Calculated properties

HgPd2Pt2S5 [C2/c]
functional: r2SCAN+rVV10
formation energy per atom: -0.4 eV per atom

Zr2ZnN [Cmcm]
functional: r2SCAN+rVV10
D_calc: 7.03 g/cm3
cohesive energy: 5.80 eV per atom
density of states at the Fermi level: 0.48 per eV per atom

CaGaSiH [P4/nmm]
functional: r2SCAN
D_calc: 3.41 g/cm3
decomposition energy ΔE_d (compound minus competing phases): 96 meV atom⁻¹
cohesive energy: 3.36 eV per atom
density of states at the Fermi level: 0.18 per eV per atom

Ca2BiI [I4_1/amd]
functional: r2SCAN+rVV10
D_calc: 5.02 g/cm3
decomposition energy ΔE_d (compound minus competing phases): 15 meV atom⁻¹
cohesive energy: 3.47 eV per atom

Mo5Ni3P4 [Pm]
functional: r2SCAN
remark: the magnetic order is undecided
maximum magnetic moment on an individual atom: 0.32 μ_B
volume magnetization μ_0M: 0.00 T
absolute DOS spin polarization at E_F: 0.0 %
energetic preference for ferromagnetism over the lowest-lying alternative ordering: -1 meV per magnetic atom

LiSn [P213]
functional: r2SCAN
formation energy per atom: -0.2 eV per atom
measured: LiSn (ζ): formation enthalpy = -70.2 kJ/mol, or -0.364 eV/atom

FeTiTe [F-43m]
functional: HSE06
calculated minimum direct band gap: 2.64 eV

Li2BaTiTe4 [I-42m]
functional: r2SCAN
magnetic moment: 0.0 μB/atom

monoclinic dipraseodymium trioxide, temperature: 1600
functional: PET-OMat corrected by r2SCAN, by classical dynamics
mean α_L (300–1600 K) from MD with a DFT-corrected interatomic potential: 12.0 ×10⁻⁶ K⁻¹

fcc zirconium
functional: PBEsol
N(E) within ~0.4 eV of E_F: 1.425 states/eV per atom

Na2Zn2AlAs3 [P6_3mc]
functional: PBE
D_calc: 3.99 g/cm3
decomposition energy ΔE_d (compound minus competing phases): 0 meV atom⁻¹
cohesive energy: 2.53 eV per atom

cristobalite-type BPO4 [I-4]
functional: r2SCAN
D_calc: 2.79 g/cm3
decomposition energy ΔE_d (compound minus competing phases): -185 meV atom⁻¹
cohesive energy: 5.97 eV per atom
measured: density = 2.81 g/cm³

AlB2-type yttrium diboride, at a pressure of 3 GPa
functional: PBEsol
dilatation ΔV/V: -1.666 %

Gd6Hg2N [P4/mmm]
functional: r2SCAN
D_calc: 9.86 g/cm3
cohesive energy: 3.93 eV per atom
density of states at the Fermi level: 0.95 per eV per atom

KLiS [P4/nmm]
functional: r2SCAN
D_calc: 2.00 g/cm3
decomposition energy ΔE_d (compound minus competing phases): -40 meV atom⁻¹

selenious anhydride (SeO2) [Cmce]
functional: a learned potential, harmonic, on a structure that the potential relaxed and DFT didn't
MLIP-predicted lowest ω_opt(Γ) (< 0 if imaginary): 27 1/cm
maximum phonon frequency at Γ from a machine-learned interatomic potential (no NAC): 967 1/cm
MLIP-predicted frequency of the softest cell-doubling mode (negative for an unstable mode): 11 1/cm
imaginary soft-mode frequency from an ML potential (most negative value, 0 if none): 0 1/cm
maximum phonon frequency (machine-learning potential): 977 1/cm
average phonon frequency from a machine-learning interatomic potential: 377 1/cm

Li7SrIn [Amm2]
functional: r2SCAN
formation energy per atom: -0.1 eV per atom

SrZnSbF [P4/nmm]
functional: PBE
volume: 22 Å³ per atom

zincblende copper monobromide
functional: rev-vdW-DF2
magnetic moment: 0.0 μB/atom

Sc2BC2 [I4/mmm]
functional: r2SCAN
magnetic moment: 0.0 μB/atom

L12 scandium trialuminide
functional: r2SCAN
electrical resistivity at 300 K: 6 μΩ·cm

B3 beryllium selenide, at a pressure of 6 GPa
functional: PET-OMat-S (machine-learned potential)
volume: 16 Å³ per atom

(11-20) InBPAs surface [P3m1], 7.4-Å-thick slab
functional: PBEsol
surface electron affinity χ: 4.2 eV

B2 cobalt monoaluminide [Pm-3m], fixed CoGa cell
functional: PBEsol
N(E) within ~0.2 eV of E_F: 0.434 states/eV per atom
mean Fermi speed: 3.190 10⁵ m/s
largest local spin magnetic moment μ_spin: 0.000 μ_B